DFT results

r2SCAN+rVV10 predicts that TlSn5Br12 (#12) has an E above hull of 92 meV atom⁻¹, a cohesive energy of the solid of 2.84 eV/atom, a density of states at the Fermi energy of 0.30 per eV per atom, an unrenormalized Sommerfeld coefficient γ0 of 12.8 mJ/(mol K²), a volumetric mass density of 4.76 g/cm³ and a formation enthalpy with spin-orbit coupling of -0.737 eV/atom.
r²SCAN predicts that LiB(OH)4 (#61) has a vib. entropy (50 K) of 5 J/(mol K), a vib. entropy (100 K) of 22 J/(mol K), a vib. entropy (200 K) of 60 J/(mol K), a vib. entropy (298 K) of 98 J/(mol K), a vib. entropy (600 K) of 199 J/(mol K) and a vib. entropy (1000 K) of 295 J/(mol K).
r2SCAN+rVV10 gives glassy GePTe (atomic ratio Ge:P:Te = 39:5:56) (remark: a learned potential made the glass) a lattice vibrational entropy at 300 K of 5.42 k_B per atom and a zero point energy EZP of 22.2 meV atom⁻¹.
PBEsol+DMFT predicts that TiV2CrC4 (R3m) has a linear specific heat coefficient γ of 11.592 mJ/(mol K²).
r²SCAN predicts that HfNbNiGe2 (C2/m) has an E above hull of 61 meV atom⁻¹, a cohesive energy of the solid of 5.65 eV/atom, a density of states at the Fermi energy of 0.46 per eV per atom, an unrenormalized Sommerfeld coefficient γ0 of 5.40 mJ/(mol K²), a volumetric mass density of 10.06 g/cm³ and a formation enthalpy with spin-orbit coupling of -0.606 eV/atom.
r²SCAN predicts that Ba3Cu4P4 (#164) has an E above hull of 78 meV atom⁻¹, a cohesive energy of the solid of 3.91 eV/atom, a density of states at the Fermi energy of 0.45 per eV per atom, an unrenormalized Sommerfeld coefficient γ0 of 11.6 mJ/(mol K²) and a volumetric mass density of 5.44 g/cm³.
r²SCAN gives La2NiPdN (#123) an E above hull of 98 meV atom⁻¹, a cohesive energy of the solid of 5.16 eV/atom, a density of states at the Fermi energy of 0.63 per eV per atom, an unrenormalized Sommerfeld coefficient γ0 of 7.40 mJ/(mol K²) and a volumetric mass density of 7.67 g/cm³.
PBEsol+DMFT predicts that Ni5Te8 (#12) has a linear specific heat coefficient γ of 20.79 mJ/(mol K²).
r²SCAN predicts that Nb6CoRu5 (C2/m) has an E above hull of 59 meV atom⁻¹, a cohesive energy of the solid of 6.45 eV/atom, a density of states at the Fermi energy of 0.87 per eV per atom, an unrenormalized Sommerfeld coefficient γ0 of 24.6 mJ/(mol K²) and a volumetric mass density of 9.97 g/cm³.
PBEsol+DMFT gives Pd2Ge (#194) a linear specific heat coefficient γ of 3.045 mJ/(mol K²).
r2SCAN+rVV10 gives vacancy-ordered double perovskite Rb2ZrCl6 (#225) a heat capacity Cv at 50 K of 104.4 J/(mol K), a heat capacity Cv at 100 K of 160.2 J/(mol K), a heat capacity Cv at 200 K of 200.7 J/(mol K), a heat capacity Cv at 298 K of 212.4 J/(mol K), a heat capacity Cv at 600 K of 221.4 J/(mol K) and a heat capacity Cv at 1000 K of 223.2 J/(mol K).
r²SCAN predicts that TaCrCo (#38) has an E above hull of 111 meV atom⁻¹, a cohesive energy of the solid of 5.42 eV/atom, a density of states at the Fermi energy of 0.99 per eV per atom, an unrenormalized Sommerfeld coefficient γ0 of 6.99 mJ/(mol K²), a volumetric mass density of 12.24 g/cm³ and a formation enthalpy with spin-orbit coupling of -0.032 eV/atom.
r²SCAN gives RbRu2O8 (R-3m) an E above hull of 42 meV atom⁻¹, a cohesive energy of the solid of 4.24 eV/atom, a density of states at the Fermi energy of 0.55 per eV per atom, an unrenormalized Sommerfeld coefficient γ0 of 14.3 mJ/(mol K²) and a volumetric mass density of 3.61 g/cm³.
r²SCAN gives BaGa2O3S (#44) a vib. entropy (50 K) of 19.6 J/(mol K), a vib. entropy (100 K) of 58.1 J/(mol K), a vib. entropy (200 K) of 126.7 J/(mol K), a vib. entropy (298 K) of 179.2 J/(mol K), a vib. entropy (600 K) of 287.7 J/(mol K) and a vib. entropy (1000 K) of 373.8 J/(mol K).
r2SCAN, harmonic gives HfTi3N4 (Pm-3m) a band-edge frequency ratio f_upper/f_lower of the first phononic bandgap calculated with r2SCAN (1 if no gap exists) of 1.55, a vibrational zero-point energy at the r²SCAN level of 67.6 meV atom⁻¹ and a r2SCAN vibrational entropy at 298 K of 142.4 J/(mol K).
r2SCAN+rVV10 predicts that BiN2F5 (#71) has a vib. entropy (50 K) of 49.6 J/(mol K), a vib. entropy (100 K) of 113.6 J/(mol K), a vib. entropy (200 K) of 205.6 J/(mol K), a vib. entropy (298 K) of 269.6 J/(mol K), a vib. entropy (600 K) of 393.6 J/(mol K) and a vib. entropy (1000 K) of 489.6 J/(mol K).
PBEsol+DMFT predicts that FeCuGa2 (#123) has a linear specific heat coefficient γ of 26.176 mJ/(mol K²).
r²SCAN gives TiSiO4 (#65) a mean linear expansion coefficient α at 300 K of 4.974 ppm/°C, a Grüneisen parameter at 300 K of 1.325, a heat capacity at constant pressure (300 K) of 99.00 J/(mol K) and a S_298.15 of 72.00 J/(mol K).
PBEsol+DMFT predicts that a (100) slab of Mg2Ru2Sn (#127) (6.6 Å thick layer) has a linear specific heat coefficient γ of 28.595 mJ/(mol K²).
PBEsol gives Heusler HfRu2Sn (Fm-3m) a lowest optical-branch frequency at the BZ center (negative for an imaginary mode) of 160.7 cm⁻¹, a mean linear expansion coefficient α at 300 K of 6.796 ppm/°C, a Grüneisen parameter at 300 K of 1.862, a heat capacity at constant pressure (300 K) of 95.60 J/(mol K) and a S_298.15 of 128.64 J/(mol K).
r2SCAN+rVV10 gives Cs2PuO2Cl4 (#12) a vib. entropy (50 K) of 75.6 J/(mol K), a vib. entropy (100 K) of 163.8 J/(mol K), a vib. entropy (200 K) of 284.4 J/(mol K), a vib. entropy (298 K) of 362.7 J/(mol K), a vib. entropy (600 K) of 510.3 J/(mol K) and a vib. entropy (1000 K) of 622.8 J/(mol K).
PBEsol+DMFT gives Ru2IrSi3 (P4/mmm) a linear specific heat coefficient γ of 7.662 mJ/(mol K²).
r2SCAN+rVV10 gives Na3Ce2ThSe6 (#12) an E above hull of 23 meV atom⁻¹, a cohesive energy of the solid of 4.75 eV/atom, a density of states at the Fermi energy of 0.62 per eV per atom, an unrenormalized Sommerfeld coefficient γ0 of 17.6 mJ/(mol K²), a volumetric mass density of 5.40 g/cm³ and a formation enthalpy with spin-orbit coupling of -1.864 eV/atom.
PBEsol predicts that ordered Ga0.5Al0.5Sb (#10) has a lowest optical-branch frequency at the BZ center (negative for an imaginary mode) of 35.88 cm⁻¹, a mean linear expansion coefficient α at 300 K of 5.513 ppm/°C, a Grüneisen parameter at 300 K of 0.628, a heat capacity at constant pressure (300 K) of 46.86 J/(mol K) and a S_298.15 of 73.24 J/(mol K).
r²SCAN predicts that SrMgSn2 (#62) has an E above hull of 69 meV atom⁻¹, a cohesive energy of the solid of 2.98 eV/atom, a density of states at the Fermi energy of 0.19 per eV per atom, an unrenormalized Sommerfeld coefficient γ0 of 1.84 mJ/(mol K²), a volumetric mass density of 4.85 g/cm³ and a formation enthalpy with spin-orbit coupling of -0.475 eV/atom.
r²SCAN gives MgScSe2 (R-3m) an E above hull of 95 meV atom⁻¹, a cohesive energy of the solid of 4.26 eV/atom, a density of states at the Fermi energy of 0.52 per eV per atom, an unrenormalized Sommerfeld coefficient γ0 of 4.92 mJ/(mol K²) and a volumetric mass density of 4.61 g/cm³.
PBEsol+DMFT gives HfVMo2N4 (P3m1) a linear specific heat coefficient γ of 15.664 mJ/(mol K²).
As measured, NbN (phase not stated) has a standard entropy of 8.25 cal/(mol K) (298 K). r2SCAN, harmonic predicts that NbN (#189) has a band-edge frequency ratio f_upper/f_lower of the first phononic bandgap calculated with r2SCAN (1 if no gap exists) of 1.56, a vibrational zero-point energy at the r²SCAN level of 77.4 meV atom⁻¹, a r2SCAN vibrational entropy at 298 K of 30.0 J/(mol K) and a harmonic ρc_v(298 K) from r2SCAN of 2.562 MJ/(m³·K).
r²SCAN predicts that Pd5Pt6In (#71) has an E above hull of 15 meV atom⁻¹, a cohesive energy of the solid of 4.92 eV/atom, a density of states at the Fermi energy of 1.34 per eV per atom, an unrenormalized Sommerfeld coefficient γ0 of 38.0 mJ/(mol K²), a volumetric mass density of 16.32 g/cm³ and a formation enthalpy with spin-orbit coupling of -0.171 eV/atom.
r²SCAN gives La2NHTe (#119) a vib. entropy (50 K) of 20.0 J/(mol K), a vib. entropy (100 K) of 56.0 J/(mol K), a vib. entropy (200 K) of 108.5 J/(mol K), a vib. entropy (298 K) of 145.0 J/(mol K), a vib. entropy (600 K) of 219.0 J/(mol K) and a vib. entropy (1000 K) of 279.0 J/(mol K).
r²SCAN gives CuAuSe4 (#13) an E above hull of 0.0 meV atom⁻¹, a cohesive energy of the solid of 3.02 eV/atom, a density of states at the Fermi energy of 0.018 per eV per atom, an unrenormalized Sommerfeld coefficient γ0 of 0.24 mJ/(mol K²), a volumetric mass density of 7.22 g/cm³ and a formation enthalpy with spin-orbit coupling of -0.114 eV/atom.
PBEsol+DMFT gives Pt2Co5Ni3 (P3m1) a linear specific heat coefficient γ of 221.1 mJ/(mol K²).